First-principles data

Crystal & Symmetry & Functional & Result \\
\hline
LuNbO₄ & No. 141 & MACE-MPA-0+D3(BJ) (machine-learned potential) & unit cell volume 339.5 Å³; number of formula units Z 4 \\
Pd₄CuAu & No. 123 & r²SCAN & unit-cell volume 88.74 Å³; number of formula units Z 1; volume per atom 14.79 Å³ \\
Pd₃RhNi₄As₂P₂ & No. 107 & r²SCAN & unit cell volume (24 atoms) 316.3 Å³ \\
B2 YAu & No. 221 & BLYP & unit cell volume (Z = 1) 49.08 Å³ \\
BaNbSb₂O₈ & No. 164 & GGA-PBEsol & conventional cell volume (12 atoms) 215.3 Å³ \\
CsKIn₂O₂ & No. 8 & r²SCAN & unit cell volume 311.3 Å³; number of formula units Z 2; volume per atom 25.94 Å³ \\
GaS & C2/m & r²SCAN+D3(BJ) & unit-cell volume 521.9 Å³; number of formula units Z 12 \\
Sc5Pt4Sn & P4/mmm & r²SCAN & cell volume V (Z = 1) 187.8 Å³ \\
Hf₂Sn & No. 139 & LDA & unit cell volume 123.1 Å³; number of formula units Z 2 \\
Cu₂O & No. 224 & PET-OMAD-S (machine-learned potential) & unit cell volume (6 atoms) 75.41 Å³ \\
Tm₁₁Sb₂Te₂₀ & No. 10 & r²SCAN+rVV10 & unit-cell volume 1102 Å³; number of formula units Z 1 \\
Cs₃K(SeO₃)₂ & No. 164 & r²SCAN & cell volume V 279.2 Å³; number of formula units Z 1; volume per atom 23.27 Å³ \\
La₄RuCu & No. 15 & r²SCAN & conventional cell volume (Z = 4) 732.5 Å³; volume per atom 30.52 Å³ \\
CuHg₂AlTe₄ & No. 8 & r²SCAN & unit cell volume 499.2 Å³; number of formula units Z 2 \\
Sn₆CSe₂ & No. 12 & TM & unit-cell volume (18 atoms) 420.1 Å³ \\
Ru₃B & No. 162 & r²SCAN & volume of the conventional unit cell (Z = 2) 97.36 Å³; volume per atom 12.17 Å³ \\